First-principles data

Calculations on Ac₂FePuO₈ (P1̄) with r²SCAN+U yield a formation energy of -2.8 eV/atom. With HSE06 hybrid DFT, we obtain for OsInOCl₄ (C2/m) (remark: doubtful: it includes the strain energy of another functional's geometry) a formation energy of -0.7 eV/atom. Calculations on Cs₃HS₂O₈ (C2/m) with r2SCAN meta-GGA yield a formation energy of -1.9 eV/atom. Calculations on NbSiSe (P4/nmm) with r²SCAN+D3(BJ) yield a formation energy of -0.8 eV/atom. Calculations on Ba₃AlN₃ (P6₃/m) with r2SCAN meta-GGA yield a formation energy of -0.9 eV/atom. With DFT (PBEsol), we obtain for KNaSe (P4/nmm) a formation energy of -1.1 eV/atom. With DFT (PBE), we obtain for BeI₂ (I4₁/acd) (remark: it relaxed far from the starting structure) a formation energy of -0.6 eV/atom. As measured, BeI2 (phase not stated) has a formation enthalpy of -188.7 kJ/mol (298 K). Calculations on Ca2CrP3 (P-1) with HSE06 hybrid DFT yield a formation energy of -0.6 eV/atom.